formula & space group & theory & remark & result \\
\hline
monoclinic PdNiGeSi & Pm & r²SCAN & - & unit cell volume (Z = 2) 112.1 Å³ \\
trigonal Hf$_{3}$SeS$_{5}$ & P31m & PET-OMAD-S+D3(BJ) (machine-learned potential) & - & unit cell volume (Z = 1) 186.2 Å³; volume per atom 20.69 Å³ \\
tetragonal Mg-Pt-Pd compound Mg$_{3}$PtPd$_{2}$ & P4/mmm & HSE06 & - & unit cell volume 94.01 Å³; number of atoms in the cell 6 \\
Co2NiSi6 & I4/mmm & PBE & - & volume of the conventional unit cell 232.6 Å³; number of formula units Z 2 \\
orthorhombic Sn$_{2}$S$_{3}$Se & Pmc2$_{1}$ & PET-MAD-S 1.6+D3(BJ) (machine-learned potential) & - & cell volume V 285.3 Å³; number of formula units Z 2 \\
Hf2O & P-3m1 & r²SCAN & - & unit cell volume 45.46 Å³; number of atoms in the cell 3 \\
cubic Cm$_{3}$CdO$_{4}$ & Pm$\bar{3}$m & HSEsol & not the ground state & unit cell volume 119.9 Å³; number of atoms in the cell 8 \\
monoclinic ZrHfGe$_{2}$O$_{8}$ & P2 & PBEsol & - & unit-cell volume 146.6 Å³; number of formula units Z 1 \\
AgIrTe2 & Fd-3m & r²SCAN & - & cell volume V (64 atoms) 1475 Å³ \\
B2 lanthanum monobismuthide & - & PBE & - & volume of the unit cell 66.50 Å³; number of atoms in the cell 2 \\
monoclinic SrMg$_{5}$Te$_{6}$ (strontium magnesium telluride) & C2/m & HSE06 & - & volume of the conventional unit cell (24 atoms) 671.0 Å³ \\
tetragonal Fe-Pt-Ni compound Fe$_{3}$Pt$_{2}$Ni & P4/mmm & r²SCAN & - & cell volume V 78.36 Å³; number of atoms in the cell 6; volume per atom 13.06 Å³ \\